DFT results

## Al5NbPt2 (space group I4/mmm, #139)
DFT-PBEsol results
DOS within ~0.2 eV of E_F: 0.418 states/eV per atom
G_VRH: 66.92 GPa
Young's modulus (Voigt–Reuss–Hill average): 174.0 GPa
elastic tensor component C11: 217.2 GPa
elastic tensor component C12: 85.46 GPa
elastic tensor component C13: 118.3 GPa